Simulation summary

Task: estimate the DFT-PBEsol result for tetragonal KRbS in P42/mmc.
Answer: lowest optical phonon frequency at Γ (imaginary shown as negative) 60.29 cm^-1

Task: estimate the HSE12s result for V2MoCr in F-43m.
Answer: lowest optical phonon frequency at Γ (imaginary shown as negative) 247.9 cm^-1

Q: What does DFT-HSE06 give for tetragonal RhPd5 in P4/mmm (-1% (100) biaxial strain)?
A: The lowest optical phonon frequency at Γ (imaginary shown as negative) is 63.80 cm^-1.

Q: What does PET-MAD-S 1.6 (machine-learned potential) give for B2 HfRu in Pm-3m (+1.5% uniaxial deformation along [111])?
A: The lowest optical phonon frequency at Γ (imaginary shown as negative) is 147.9 cm^-1.

Q: What does DFT-PBEsol give for Ti2S in P63/mmc (on the lattice of Hf2S)?
A: The lowest optical phonon frequency at Γ (imaginary shown as negative) is 84.67 cm^-1.

Q: What does DFT-PBEsol give for monoclinic HfZr5Al3N3 in Cm?
A: The lowest optical phonon frequency at Γ (imaginary shown as negative) is 110.8 cm^-1.

Task: estimate the MACE-MPA-0 (machine-learned potential) result for monoclinic La2FeRu2Ni in C2/m.
Answer: lowest optical phonon frequency at Γ (imaginary shown as negative) 77.89 cm^-1

Task: estimate the DFT-r2SCAN result for tetragonal In4GaAl3As8 in I-4m2.
Answer: lowest optical phonon frequency at Γ (imaginary shown as negative) 46.96 cm^-1, lattice thermal conductivity at 300 K, averaged over x, y and z 20.25 W m-1 K-1, lattice thermal conductivity κ_⊥ (normal to c) at 300 K 21.05 W m-1 K-1, phonon thermal conductivity along the c-axis at 300 K 18.64 W m-1 K-1 and mean κ_lat of the monoisotopic crystal at T = 300 K 20.31 W m-1 K-1

Q: What does PET-OMat-S (machine-learned potential) give for rhombohedral Sc2NiZn3 in R-3m?
A: The lowest optical phonon frequency at Γ (imaginary shown as negative) is 68.50 cm^-1.

Task: estimate the DFT-r2SCAN result for cubic boron phosphide (-1.6% uniaxial deformation along [001]).
Answer: lowest optical phonon frequency at Γ (imaginary shown as negative) 825.9 cm^-1

Q: What does PET-OMAD-S (machine-learned potential) give for β-bismuth tetratitanate?
A: The lowest optical phonon frequency at Γ (imaginary shown as negative) is -26.23 cm^-1.

Task: estimate the EAM (force field) result for cubic MgZrCuAg in F-43m.
Answer: lowest optical phonon frequency at Γ (imaginary shown as negative) 141.2 cm^-1

Q: What does DFT-PBEsol give for Na2Cu2ZrS4 in C2/m?
A: The lowest optical phonon frequency at Γ (imaginary shown as negative) is 74.65 cm^-1.

Task: estimate the DFT-PBEsol result for tetragonal zinc tantalate in P42/mnm (+3% uniaxial deformation along [001]).
Answer: lowest optical phonon frequency at Γ (imaginary shown as negative) 32.17 cm^-1, mean clamped-ion dielectric constant 5.710, mean long-wavelength refractive index 2.390 and refractive index difference n_e − n_o 0.094

Q: What does PET-OMat-S (machine-learned potential) give for orthorhombic LaGaSe2 in Pmn21?
A: The lowest optical phonon frequency at Γ (imaginary shown as negative) is 51.70 cm^-1, the lattice thermal conductivity at 300 K, averaged over x, y and z is 1.341 W m-1 K-1 and the mean κ_lat of the monoisotopic crystal at T = 300 K is 1.346 W m-1 K-1.

Q: What does DFT-PBEsol give for tetragonal HfZrCu2 in P4mm?
A: The lowest optical phonon frequency at Γ (imaginary shown as negative) is 125.7 cm^-1, the phonon resistivity ρ_ph perpendicular to c at T = 300 K is 15.17 micro-ohm cm, the phonon-limited resistivity along the c axis at 300 K is 20.54 micro-ohm cm, the total EPC strength λ is 0.352 and the electron mean free path λ (300 K) is 6.947 nm.